compound & symmetry & method & elastic shear modulus [GPa] & Young's modulus [GPa] & Poisson's ratio σ & mass density [g cm⁻³] & bulk modulus (K) [GPa] & elastic anisotropy (universal index) \\
\hline
monoclinic YWB3 & P21/m & DFT (r2SCAN) & 171 & 406 & 0.19 & 8.85 & 218 & 0.15 \\
NiZr3S6 & R-3 & DFT (r2SCAN) & 38.8 & 98.1 & 0.26 & 4.42 & 68.0 & 1.1 \\